Simulation summary

DFT-r2SCAN gives Sc12Fe6Sb (space group Im-3) a theoretical SOC-corrected band gap of 0.00 eV.
DFT-PBEsol gives Co2CuAl2 (space group I4mm) an electronic density of states near the Fermi level (within about 0.4 eV) of 0.615 states/eV per atom.
r²SCAN+rVV10+SOC gives the (010) surface of IrGaAl4 (space group I41/amd) (4.2 Å film) a workfunction of 4.51 eV.
r²SCAN+rVV10 gives NH4N5 (space group Pcca) an electron effective mass along the a axis of 3.5 m0, a conduction-band effective mass along c of 4.7 m0 and an electron effective mass m_e* along the b direction of 5.6 m0.